{"compound": "cubic Mg2Si", "method": "DFT-LDA", "lowest optical phonon at the zone centre (negative if imaginary) [cm⁻¹]": 274.6}
{"compound": "ZnNaRb2F6", "space_group": "Fm-3m", "method": "HSE06 hybrid DFT", "lowest optical phonon at the zone centre (negative if imaginary) [cm⁻¹]": -264.1}